Computed values

crystal, space group, theory, remark, result
ZnLi₂GeO₄, No. 31, DFT-r2SCAN, -, volume of the conventional unit cell 171.0 Å³; number of atoms in the cell 16
Pm2Sm3PuN6, C2/m, DFT-r2SCAN, -, volume of the unit cell 385.4 Å³; number of formula units Z 2; volume per atom 16.06 Å³
MgB₃N₃Se, No. 147, DFT-r2SCAN, -, unit cell volume 228.3 Å³; number of atoms in the cell 16; volume per atom 14.27 Å³
C1b SnPtMn, -, r2SCAN+rVV10, -, conventional cell volume (Z = 4) 236.4 Å³; volume per atom 19.70 Å³
Ag₂Al intermetallic, No. 189, EAM (force field), -, volume of the unit cell (Z = 3) 155.2 Å³; volume per atom 17.24 Å³
BaZnPb₆ intermetallic, No. 123, DFT-PBEsol, -, unit cell volume (8 atoms) 258.6 Å³
LiAgF4, P21/c, DFT-PBEsol, -, cell volume (24 atoms) 321.2 Å³
copper niobium oxide (CuNb₂O₆), No. 23, DFT-r2SCAN, -, cell volume (Z = 4) 427.3 Å³; volume per atom 11.87 Å³
ordered Hf₀.₅Zr₀.₅CoNiIn, No. 115, HSE12s, doubtful, cell volume (8 atoms) 131.5 Å³; volume per atom 16.44 Å³
lacunar spinel Nb₄GaS₈, -, HSE06+D3, -, unit-cell volume 949.0 Å³; number of formula units Z 4; volume per atom 18.25 Å³
rhodium indium silicide (Rh₂InSi), No. 63, DFT-r2SCAN, -, unit cell volume (Z = 4) 241.0 Å³
ordered Hg₀.₅Zn₀.₅S₀.₇₅Se₀.₂₅, No. 160, PET-OMAD-S (machine-learned potential), -, unit-cell volume (hexagonal axes) 550.9 Å³; number of atoms in the cell 24
aluminum tungsten carbide (AlW₂C₂), No. 71, DFT-HSE06, -, cell volume 113.5 Å³; number of formula units Z 2; volume per atom 11.35 Å³
Sn₃Mo₄Zr₈CaB₂₀, No. 164, DFT-r2SCAN, -, unit-cell volume (Z = 2) 880.6 Å³
titanium tungsten vanadium nitride (TiWVN₃), No. 44, AM05, -, unit-cell volume 111.7 Å³; number of formula units Z 2
Rh4BeSi2, P4/mmm, DFT-r2SCAN, -, unit cell volume (7 atoms) 89.11 Å³; volume per atom 12.73 Å³
Ni₂Sn intermetallic, No. 194, DFT-r2SCAN, -, unit cell volume 81.54 Å³; number of atoms in the cell 6
SrSbO₂Cl, No. 63, r2SCAN+D3(BJ)-ATM, -, unit-cell volume 370.4 Å³; number of formula units Z 4
Co₃NiCu₈ intermetallic, No. 164, DFT-HSE06, -, volume of the conventional unit cell 144.0 Å³; number of formula units Z 1
WMoRuPt intermetallic, No. 47, DFT-r2SCAN, -, volume of the unit cell 59.47 Å³; number of formula units Z 1
α-Ta₂C, No. 164, DFT-r2SCAN, -, unit cell volume 41.41 Å³; number of atoms in the cell 3
Ga₂GeSe, No. 122, PBEsol+D3, -, unit cell volume 374.3 Å³; number of formula units Z 4; volume per atom 23.40 Å³
lead tin selenide (Pb₄Sn₃Se₇), No. 166, DFT (LDA), -, volume of the conventional unit cell (hexagonal axes) 1123 Å³; number of atoms in the cell 42
tin sulfide (SnS), No. 31, r2SCAN+rVV10, -, volume of the conventional unit cell (Z = 2) 106.4 Å³